Calculated properties

crystal & space group & system & theory & remark & result \\
\hline
Na2SiC2O4F6 & P-3m1 & - & r2SCAN+rVV10 & - & mean atomic volume 16.9 Å3/atom \\
Au$_{12}$C$_{21}$Si$_{2}$Ti$_{28}$ & P-1 & - & DFT-r2SCAN & - & magnetization M 0.00 μB/atom \\
Os$_{3}$Re & Pm-3m & - & DFT-r2SCAN & - & magnetization M 0.00 μB/atom \\
BeGeNa$_{2}$O$_{4}$ & P2$_{1}$/c & at 600 K & DFT-r2SCAN & - & cutoff frequency for 50% of the phonon heat transport in 100 nm grains 72 cm^-1; cutoff frequency for 90% of the phonon heat transport in 100 nm grains 268 cm^-1 \\
rutile F$_{2}$Mn & P4$_{2}$/mnm & at 300 K & r2SCAN+U & - & cutoff frequency for 50% of the phonon heat transport in 100 nm grains 96 cm^-1; cutoff frequency for 90% of the phonon heat transport in 100 nm grains 226 cm^-1 \\
AlGaNa$_{2}$O$_{4}$ & I-4 & - & MACE-MPA-0 (machine-learned potential) & - & VRH shear modulus G 35.73 GPa; Young's modulus E in the Hill approximation 92.23 GPa; single-crystal elastic constant C11 139.6 GPa; single-crystal elastic constant C12 41.71 GPa; single-crystal elastic constant C13 63.38 GPa; single-crystal elastic constant C33 72.94 GPa \\
Cr$_{2}$O$_{4}$Si & Fddd & - & r2SCAN+rVV10 & in its own antiferromagnetic order & magnetization M 0.00 μB/atom \\
GeKO$_{4}$Rh & Imma & - & r2SCAN shifted to the HSE06 gap & - & static index of refraction (electronic only) 2.15; clamped-ion dielectric permittivity ε(∞) 4.62; n(589 nm) 2.23; Δn(λ → ∞) 0.313; birefringence Δn at 589 nm 0.389; V$_{d}$ 17 \\
Ge$_{2}$IrPdSr & P4/nmm & - & DFT-r2SCAN & - & modulus of rigidity (G) 28.3 GPa; Young's modulus 78.6 GPa; Poisson's ratio 0.39; D$_{calc}$ 9.13 g/cc; incompressibility K 117 GPa; elastic anisotropy index Aᵁ 1.5 \\
Ga$_{2}$MgO$_{4}$ & Imma & - & DFT-HSE06 & or more & minimum vertical separation between the two lowest conduction bands near the CBM (HSE06) 3 eV \\
MnNi$_{2}$O$_{8}$Pt & P2/m & at 300 K & r2SCAN+U & metallic, and in good metals electrons carry most of the heat; the lattice part leaves out scattering by electrons, so may be too high & lattice contribution to the thermal conductivity 17 W/m·K; lattice thermal conductivity without isotope scattering 17 W/m·K; lattice thermal conductivity including grain-boundary scattering (100 nm grains) 11 W/m·K; lattice thermal diffusivity α$_{L}$ 5.4 mm²/s; C$_{V}$ per unit volume 3.19 MJ/(m³ K); mode-heat-capacity-weighted average anharmonic linewidth as a percentage of frequency 1.0 \\
In$_{4}$LaSr & F-43m & - & DFT-r2SCAN & - & Bader volume averaged over Sr sites 21.0 Å3; Bader volume averaged over La sites 27.6 Å3; Bader volume averaged over In sites 29.8 Å3 \\
Ba$_{3}$O$_{6}$W & Fm-3m & - & DFT-r2SCAN & - & number of electrons in occupied 5p states per Ba atom 5.9; centroid of the occupied Ba 5p PDOS (E$_{VBM}$ = 0) -11.20 eV; number of electrons in occupied 5d states per W atom 3.0; centroid of the occupied W 5d PDOS (E$_{VBM}$ = 0) -3.76 eV; number of electrons in occupied 2p states per O atom 5.2; centroid of the occupied O 2p PDOS (E$_{VBM}$ = 0) -1.67 eV \\
AgCl$_{6}$FrKLa & F-43m & - & TM & - & reflectance R at λ = 589 nm 9.259 %; n(589 nm) 1.875; optical constant k at λ = 589 nm 0.000; n(193 nm) 1.923; optical constant k at λ = 193 nm 1.143 \\
CdSeTeZn & P3m1 & - & r2SCAN+rVV10 & - & number of electrons in occupied 4d states per Cd atom 10; centroid of the occupied Cd 4d PDOS (E$_{VBM}$ = 0) -8.65 eV; number of electrons in occupied 3d states per Zn atom 10; centroid of the occupied Zn 3d PDOS (E$_{VBM}$ = 0) -7.29 eV; number of electrons in occupied 5s states per Te atom 1.9; centroid of the occupied Te 5s PDOS (E$_{VBM}$ = 0) -11.18 eV \\
CaFeLaO$_{6}$Ta & Pc & - & r2SCAN+U shifted to the HSE06 gap & - & 589 nm refractive index for polarization 23° off the c-axis 2.15; index of refraction at 12° to the a-axis for a wavelength of 589 nm 2.19; n$_{b}$(589 nm) 2.19 \\
GaPt$_{5}$ & Cmmm & - & DFT-r2SCAN & - & single-crystal elastic constant C11 308 GPa; single-crystal elastic constant C12 215 GPa; single-crystal elastic constant C13 225 GPa; single-crystal elastic constant C22 317 GPa; single-crystal elastic constant C23 215 GPa; single-crystal elastic constant C33 310 GPa \\
NiPt$_{6}$Sn & P4/mmm & - & DFT-r2SCAN & - & magnetization M 0.00 μB/atom \\
IrNSr$_{2}$ & I-42d & - & r2SCAN+rVV10 & - & Sr 4d PDOS at E$_{F}$ (states/eV/Sr atom) 0.55; Ir 5d PDOS at E$_{F}$ (states/eV/Ir atom) 0.38; N 2p PDOS at E$_{F}$ (states/eV/N atom) 0.21 \\
amorphous Sb37Ge31Te27Se5 & - & - & r2SCAN+rVV10 & a learned potential made the glass & material density 5.708 g/cc; Young's modulus 31.478 GPa; average coordination number 3.087; mean nearest-neighbour bond distance 2.729 Å; E$_{form}$ 0.076 eV/atom \\
Ni$_{4}$O$_{12}$P$_{3}$ & I-42d & - & DFT-HSE06 & - & calculated E$_{g}$ (one spin channel) 5.23 eV \\
AuNZr$_{3}$ & Cmcm & - & DFT-r2SCAN & - & number of electrons in occupied 4d states per Zr atom 2.9; mean energy of the filled zirconium 4d states measured from the Fermi level -2.31 eV; number of electrons in occupied 5d states per Au atom 9.4; mean energy of the filled gold 5d states measured from the Fermi level -5.43 eV; number of electrons in occupied 2p states per N atom 4.1; mean energy of the filled nitrogen 2p states measured from the Fermi level -4.89 eV \\
GaIn$_{5}$Sn$_{4}$ & P4/mmm & - & DFT-r2SCAN & - & electric field gradient V$_{zz}$ at Ga -3.81 ×10²¹ V/m²; η$_{Q}$(Ga) 0.00; absolute value of the nuclear quadrupole coupling constant of gallium 15.7 MHz; highest-frequency Ga NQR line 7.87 MHz \\
CrMnO$_{6}$W & P-1 & - & DFT-HSE06 & - & largest unsigned sphere-projected magnetic moment among manganese sites 3.45 μ_B; largest unsigned sphere-projected magnetic moment among chromium sites 2.38 μ_B \\